tetragonal Li₂BeI₄ [I4̄2m] / r²SCAN+rVV10 / 5p-projected electron count per I site in the occupied bands: 5.4 / DOS-weighted average of E − E_VBM over occupied I 5p states: -1.30 eV
monoclinic HfNb₆Mo₂ [C2/m] / DFT (r2SCAN) / 5d-projected electron count per Hf site in the occupied bands: 2.9 / normalized first moment of the occupied Hf 5d projected density of states about E_F: -1.76 eV / 4d-projected electron count per Nb site in the occupied bands: 4.2 / normalized first moment of the occupied Nb 4d projected density of states about E_F: -1.80 eV / 4d-projected electron count per Mo site in the occupied bands: 5.3 / normalized first moment of the occupied Mo 4d projected density of states about E_F: -1.85 eV
orthorhombic ordered CsI₀.₇₅Cl₀.₂₅ [Cmmm] / r²SCAN+rVV10 / 5p-projected electron count per Cs site in the occupied bands: 6.0 / DOS-weighted average of E − E_VBM over occupied Cs 5p states: -6.91 eV / 5p-projected electron count per I site in the occupied bands: 5.8 / DOS-weighted average of E − E_VBM over occupied I 5p states: -0.43 eV / 3p-projected electron count per Cl site in the occupied bands: 5.8 / DOS-weighted average of E − E_VBM over occupied Cl 3p states: -1.14 eV
SnTe2Se6 [C2/m] / r²SCAN+rVV10 / 4p-projected electron count per Se site in the occupied bands: 4.4 / DOS-weighted average of E − E_VBM over occupied Se 4p states: -2.58 eV
monoclinic Ba₂Al₃ [C2/c] / DFT (r2SCAN) / 5p-projected electron count per Ba site in the occupied bands: 5.9 / normalized first moment of the occupied Ba 5p projected density of states about E_F: -14.21 eV / 3p-projected electron count per Al site in the occupied bands: 2.6 / normalized first moment of the occupied Al 3p projected density of states about E_F: -2.29 eV
TlYBi2O6 [R3] / DFT (r2SCAN) / 6s-projected electron count per Tl site in the occupied bands: 0.8 / DOS-weighted average of E − E_VBM over occupied Tl 6s states: -5.54 eV / 6p-projected electron count per Tl site in the occupied bands: 0.7 / DOS-weighted average of E − E_VBM over occupied Tl 6p states: -3.16 eV / 4d-projected electron count per Y site in the occupied bands: 1.2 / DOS-weighted average of E − E_VBM over occupied Y 4d states: -2.72 eV
RbAgScCl6 [C2] / r²SCAN+rVV10 / 4p-projected electron count per Rb site in the occupied bands: 6.0 / DOS-weighted average of E − E_VBM over occupied Rb 4p states: -9.05 eV / 4d-projected electron count per Ag site in the occupied bands: 9.5 / DOS-weighted average of E − E_VBM over occupied Ag 4d states: -3.10 eV / 3d-projected electron count per Sc site in the occupied bands: 1.5 / 3p-projected electron count per Cl site in the occupied bands: 5.5
monoclinic LaTaN₃ [C2/m] / DFT (r2SCAN) / 5d-projected electron count per La site in the occupied bands: 1.5 / normalized first moment of the occupied La 5d projected density of states about E_F: -4.10 eV / 4f-projected electron count per La site in the occupied bands: 0.3 / normalized first moment of the occupied La 4f projected density of states about E_F: -2.85 eV / 5d-projected electron count per Ta site in the occupied bands: 2.9 / normalized first moment of the occupied Ta 5d projected density of states about E_F: -4.66 eV
orthorhombic MgIn₂Sn₅ [Imm2] / DFT (r2SCAN) / 5p-projected electron count per Sn site in the occupied bands: 2.5 / normalized first moment of the occupied Sn 5p projected density of states about E_F: -3.23 eV
tetragonal LaGa₄ [I4/mmm] / DFT (r2SCAN) / 4p-projected electron count per Ga site in the occupied bands: 2.1 / normalized first moment of the occupied Ga 4p projected density of states about E_F: -3.84 eV
triclinic C₁₀H₁₀F₆O [P1̄] / r²SCAN+rVV10 / 2p-projected electron count per F site in the occupied bands: 5.2 / DOS-weighted average of E − E_VBM over occupied F 2p states: -5.57 eV
orthorhombic ErAsTe [Pnma] / DFT (r2SCAN) / 5d-projected electron count per Er site in the occupied bands: 2.1 / 4s-projected electron count per As site in the occupied bands: 1.7 / DOS-weighted average of E − E_VBM over occupied As 4s states: -10.79 eV / 4p-projected electron count per As site in the occupied bands: 3.4 / DOS-weighted average of E − E_VBM over occupied As 4p states: -3.17 eV / 5s-projected electron count per Te site in the occupied bands: 1.7
trigonal ordered Rb₀.₅K₀.₅TlTe [P3̄m1] / r²SCAN+rVV10 / 4p-projected electron count per Rb site in the occupied bands: 6.0 / DOS-weighted average of E − E_VBM over occupied Rb 4p states: -12.10 eV / 3p-projected electron count per K site in the occupied bands: 6.0 / DOS-weighted average of E − E_VBM over occupied K 3p states: -14.97 eV / 6s-projected electron count per Tl site in the occupied bands: 1.9 / DOS-weighted average of E − E_VBM over occupied Tl 6s states: -5.35 eV
triclinic K₂U₃Te₄O₁₈ [P1̄] / DFT (r2SCAN) / 3p-projected electron count per K site in the occupied bands: 6.0 / DOS-weighted average of E − E_VBM over occupied K 3p states: -11.24 eV / 6d-projected electron count per U site in the occupied bands: 1.7 / DOS-weighted average of E − E_VBM over occupied U 6d states: -3.41 eV / 5f-projected electron count per U site in the occupied bands: 2.5 / DOS-weighted average of E − E_VBM over occupied U 5f states: -1.90 eV
hexagonal Dy₈CoGa₃ [P6₃mc] / DFT (r2SCAN) / 4p-projected electron count per Ga site in the occupied bands: 2.5 / DOS-weighted average of E − E_VBM over occupied Ga 4p states: -1.81 eV
tetragonal Al₈Ge [I4/mmm] / DFT (r2SCAN) / 3p-projected electron count per Al site in the occupied bands: 2.0 / normalized first moment of the occupied Al 3p projected density of states about E_F: -4.64 eV / 4s-projected electron count per Ge site in the occupied bands: 1.5 / normalized first moment of the occupied Ge 4s projected density of states about E_F: -7.65 eV / 4p-projected electron count per Ge site in the occupied bands: 2.6 / normalized first moment of the occupied Ge 4p projected density of states about E_F: -4.32 eV
Tl4V2O7 [P-3m1] / DFT (r2SCAN) / 2p-projected electron count per O site in the occupied bands: 4.8 / DOS-weighted average of E − E_VBM over occupied O 2p states: -2.59 eV
rhombohedral Sr₃IO₆ [R3̄] / DFT (r2SCAN) / 5p-projected electron count per I site in the occupied bands: 1.8 / DOS-weighted average of E − E_VBM over occupied I 5p states: -6.82 eV / 2p-projected electron count per O site in the occupied bands: 5.1 / DOS-weighted average of E − E_VBM over occupied O 2p states: -3.36 eV
Li4Ni3Fe(PO4)4 [Pm] / r²SCAN+U / 2p-projected electron count per O site in the occupied bands: 5.1 / DOS-weighted average of E − E_VBM over occupied O 2p states: -4.83 eV
tetragonal Zr₃As [P4₂/n] / DFT (r2SCAN) / 4d-projected electron count per Zr site in the occupied bands: 3.1 / normalized first moment of the occupied Zr 4d projected density of states about E_F: -1.58 eV / 4s-projected electron count per As site in the occupied bands: 1.5 / normalized first moment of the occupied As 4s projected density of states about E_F: -11.85 eV / 4p-projected electron count per As site in the occupied bands: 3.7 / normalized first moment of the occupied As 4p projected density of states about E_F: -4.08 eV
monoclinic C₆H₂N₃O₇Tl [P2₁/c] / r²SCAN+rVV10 / 6s-projected electron count per Tl site in the occupied bands: 1.9 / DOS-weighted average of E − E_VBM over occupied Tl 6s states: -2.30 eV / 6p-projected electron count per Tl site in the occupied bands: 0.5 / DOS-weighted average of E − E_VBM over occupied Tl 6p states: -4.97 eV / 2p-projected electron count per C site in the occupied bands: 2.5 / DOS-weighted average of E − E_VBM over occupied C 2p states: -5.14 eV
monoclinic LiAc₂RhO₆ [C2/m] / DFT (r2SCAN) / 4d-projected electron count per Rh site in the occupied bands: 6.6 / normalized first moment of the occupied Rh 4d projected density of states about E_F: -4.44 eV / 6d-projected electron count per Ac site in the occupied bands: 1.0 / normalized first moment of the occupied Ac 6d projected density of states about E_F: -3.38 eV / 5f-projected electron count per Ac site in the occupied bands: 0.4 / normalized first moment of the occupied Ac 5f projected density of states about E_F: -3.02 eV
trigonal CaRh₂O₆ [P3̄1m] / DFT (r2SCAN) / 4d-projected electron count per Rh site in the occupied bands: 6.7 / DOS-weighted average of E − E_VBM over occupied Rh 4d states: -4.10 eV / 2p-projected electron count per O site in the occupied bands: 4.8 / DOS-weighted average of E − E_VBM over occupied O 2p states: -3.40 eV
monoclinic Y₆Bi₂As₃Te [C2/m] / r²SCAN+rVV10 / 4d-projected electron count per Y site in the occupied bands: 2.0 / 6s-projected electron count per Bi site in the occupied bands: 1.6 / normalized first moment of the occupied Bi 6s projected density of states about E_F: -10.99 eV / 6p-projected electron count per Bi site in the occupied bands: 3.9 / normalized first moment of the occupied Bi 6p projected density of states about E_F: -2.39 eV / 4s-projected electron count per As site in the occupied bands: 1.5